La2YMgCo intermetallic (P4/mmm) was studied in DFT (r2SCAN) (remark: metallic, and in good metals electrons carry most of the heat), where its B/G ratio equals 2.30, its longitudinal speed of sound equals 3.70 km s⁻¹, its sound velocity v_T (shear mode) equals 1.94 km s⁻¹, its Debye-averaged speed of sound equals 2.17 km s⁻¹, its θ_Debye equals 207 K and its lower limit of lattice thermal conductivity equals 0.43 W/(m·K).
Within DFT (r2SCAN), copper germanide (Cu5Ge2) (Cmcm) (remark: metallic, and in good metals electrons carry most of the heat) is found to have a B/G ratio of 4.98, a longitudinal speed of sound of 4.41 km s⁻¹, a sound velocity v_T (shear mode) of 1.75 km s⁻¹, a Debye-averaged speed of sound of 1.99 km s⁻¹, a θ_Debye of 250 K and a lower limit of lattice thermal conductivity of 0.79 W/(m·K).
MnAl3 intermetallic (I4/mmm) was studied in DFT (r2SCAN) (remark: metallic, and in good metals electrons carry most of the heat), where its B/G ratio equals 1.42, its longitudinal speed of sound equals 6.82 km s⁻¹, its sound velocity v_T (shear mode) equals 4.11 km s⁻¹, its Debye-averaged speed of sound equals 4.54 km s⁻¹, its θ_Debye equals 552 K and its lower limit of lattice thermal conductivity equals 1.4 W/(m·K).
Within r²SCAN+U, MgCrSF5 (P1) is found to have a B/G ratio of 2.87, a longitudinal speed of sound of 2.86 km s⁻¹, a sound velocity v_T (shear mode) of 1.39 km s⁻¹, a Debye-averaged speed of sound of 1.57 km s⁻¹, a θ_Debye of 178 K and a lower limit of lattice thermal conductivity of 0.46 W/(m·K).
Ru5Si3 (P63/mcm) was studied in DFT (r2SCAN) (remark: metallic, and in good metals electrons carry most of the heat), where its B/G ratio equals 2.23, its longitudinal speed of sound equals 6.61 km s⁻¹, its sound velocity v_T (shear mode) equals 3.51 km s⁻¹, its Debye-averaged speed of sound equals 3.92 km s⁻¹, its θ_Debye equals 494 K and its lower limit of lattice thermal conductivity equals 1.4 W/(m·K).
Within DFT (r2SCAN), NiRh8 intermetallic (I4/mmm) (remark: metallic, and in good metals electrons carry most of the heat) is found to have a B/G ratio of 1.86, a longitudinal speed of sound of 6.20 km s⁻¹, a sound velocity v_T (shear mode) of 3.47 km s⁻¹, a Debye-averaged speed of sound of 3.86 km s⁻¹, a θ_Debye of 484 K and a lower limit of lattice thermal conductivity of 1.3 W/(m·K).
Mg2Ag3Au2 (C2/m) was studied in DFT (r2SCAN) (remark: metallic, and in good metals electrons carry most of the heat), where its B/G ratio equals 3.11, its longitudinal speed of sound equals 3.64 km s⁻¹, its sound velocity v_T (shear mode) equals 1.73 km s⁻¹, its Debye-averaged speed of sound equals 1.95 km s⁻¹, its θ_Debye equals 223 K and its lower limit of lattice thermal conductivity equals 0.59 W/(m·K).
calcium cobalt scandium oxide (Ca3CoScO6) (R-3c) was studied in r²SCAN+U, where its B/G ratio equals 1.65, its longitudinal speed of sound equals 7.83 km s⁻¹, its sound velocity v_T (shear mode) equals 4.53 km s⁻¹, its Debye-averaged speed of sound equals 5.03 km s⁻¹, its θ_Debye equals 663 K and its lower limit of lattice thermal conductivity equals 1.8 W/(m·K).
Within DFT (r2SCAN), Mg4Ir2InSn intermetallic (P-6m2) (remark: metallic, and in good metals electrons carry most of the heat) is found to have a B/G ratio of 2.76, a longitudinal speed of sound of 4.36 km s⁻¹, a sound velocity v_T (shear mode) of 2.16 km s⁻¹, a Debye-averaged speed of sound of 2.42 km s⁻¹, a θ_Debye of 269 K and a lower limit of lattice thermal conductivity of 0.67 W/(m·K).
copper nickel oxide (Cu2NiO2) (C2/c) was studied in r²SCAN+U, where its B/G ratio equals 3.54, its longitudinal speed of sound equals 4.43 km s⁻¹, its sound velocity v_T (shear mode) equals 2.01 km s⁻¹, its Debye-averaged speed of sound equals 2.26 km s⁻¹, its θ_Debye equals 290 K and its lower limit of lattice thermal conductivity equals 0.87 W/(m·K).
Within DFT (r2SCAN), ScPt2Si3 (C2/m) (remark: metallic, and in good metals electrons carry most of the heat) is found to have a B/G ratio of 2.63, a longitudinal speed of sound of 5.25 km s⁻¹, a sound velocity v_T (shear mode) of 2.64 km s⁻¹, a Debye-averaged speed of sound of 2.96 km s⁻¹, a θ_Debye of 350 K and a lower limit of lattice thermal conductivity of 0.92 W/(m·K).
Sr3Ca intermetallic (P4/mmm) was studied in DFT (r2SCAN) (remark: metallic, and in good metals electrons carry most of the heat), where its B/G ratio equals 2.21, its longitudinal speed of sound equals 2.93 km s⁻¹, its sound velocity v_T (shear mode) equals 1.56 km s⁻¹, its Debye-averaged speed of sound equals 1.74 km s⁻¹, its θ_Debye equals 138 K and its lower limit of lattice thermal conductivity equals 0.24 W/(m·K).
Within DFT (r2SCAN), silver bismuth oxide (Ag2BiO3) (Pnn2) is found to have a B/G ratio of 8.39, a longitudinal speed of sound of 3.83 km s⁻¹, a sound velocity v_T (shear mode) of 1.23 km s⁻¹, a Debye-averaged speed of sound of 1.40 km s⁻¹, a θ_Debye of 168 K and a lower limit of lattice thermal conductivity of 0.57 W/(m·K).
Within DFT (r2SCAN), AgZnRhF6 (P-31c) is found to have a B/G ratio of 3.49, a longitudinal speed of sound of 3.90 km s⁻¹, a sound velocity v_T (shear mode) of 1.78 km s⁻¹, a Debye-averaged speed of sound of 2.00 km s⁻¹, a θ_Debye of 247 K and a lower limit of lattice thermal conductivity of 0.71 W/(m·K).
lanthanum manganese gallium germanide (LaMn6GaGe5) (Amm2) was studied in DFT (r2SCAN) (remark: metallic, and in good metals electrons carry most of the heat), where its B/G ratio equals 1.26, its longitudinal speed of sound equals 4.67 km s⁻¹, its sound velocity v_T (shear mode) equals 2.90 km s⁻¹, its Debye-averaged speed of sound equals 3.20 km s⁻¹, its θ_Debye equals 373 K and its lower limit of lattice thermal conductivity equals 0.90 W/(m·K).
NiRu2Ga3 intermetallic (P4/mmm) was studied in DFT (r2SCAN) (remark: metallic, and in good metals electrons carry most of the heat), where its B/G ratio equals 2.17, its longitudinal speed of sound equals 5.76 km s⁻¹, its sound velocity v_T (shear mode) equals 3.08 km s⁻¹, its Debye-averaged speed of sound equals 3.44 km s⁻¹, its θ_Debye equals 435 K and its lower limit of lattice thermal conductivity equals 1.2 W/(m·K).